When monoclinic YTaO₄ (yttrium tantalate) (P2₁/c) is calculated with PBE, the volume of the conventional unit cell (Z = 2) is 160.3 Å³.
When cubic Laves phase Ir₂Sc is calculated with B3LYP, the volume of the unit cell (24 atoms) is 409.9 Å³.
We ran r2SCAN on orthorhombic V₄RbO₁₀ (Cmcm) and found that its conventional cell volume (60 atoms) is 822.6 Å³.
When rhombohedral double perovskite OsCrSr₂O₆ is calculated with r²SCAN+U, the unit cell volume (hexagonal axes, 30 atoms) is 357.3 Å³ and the volume per atom is 11.91 Å³.
We ran r2SCAN on HfTi2Zn (P4/mmm) and found that its volume of the unit cell is 70.64 Å³ and its number of atoms in the cell is 4.
When LaAgAu (P-6m2) is calculated with vdW-DF, the unit cell volume is 78.14 Å³ and the number of formula units Z is 1.
When orthorhombic NaHF₂ (sodium hydrogen fluoride) (Fdd2) is calculated with PBE, the cell volume V is 940.8 Å³ and the number of atoms in the cell is 64.
We ran r2SCAN on GaAl2BN4 (Pm) and found that its unit cell volume is 75.48 Å³ and its number of atoms in the cell is 8.
We ran r²SCAN+rVV10 on TiNbSe (P4/nmm) and found that its cell volume V is 111.5 Å³ and its number of atoms in the cell is 6.
We ran PBEsol on In4AlAsSb4 (R3m) and found that its volume of the conventional unit cell (hexagonal axes) is 964.9 Å³ and its number of formula units Z is 3.
When rhombohedral CdHfO₃ (cadmium hafnate) (R3̄) is calculated with SevenNet-l3i5 (machine-learned potential), the unit cell volume (hexagonal axes, 30 atoms) is 407.6 Å³.
We ran r²SCAN+rVV10 on cubic sodium selenoantimonate (I4̄3m) and found that its unit-cell volume is 409.4 Å³ and its number of atoms in the cell is 16.
We ran r²SCAN+SOC on tetragonal CdAu₂SiS₄ (I4̄2m) and found that its volume of the conventional unit cell (Z = 2) is 347.4 Å³.
We ran PBEsol on SiS2-type beryllium chloride and found that its unit cell volume (Z = 4) is 310.8 Å³ and its volume per atom is 25.90 Å³.
When MnRu2Sn (R-3m) is calculated with PBEsol, the unit cell volume (hexagonal axes) is 174.7 Å³ and the number of formula units Z is 3.
When tetragonal Co₂Mg₂Ge (P4/mbm) is calculated with r2SCAN (remark: doubtful), the cell volume is 147.0 Å³, the number of formula units Z is 2 and the volume per atom is 14.70 Å³.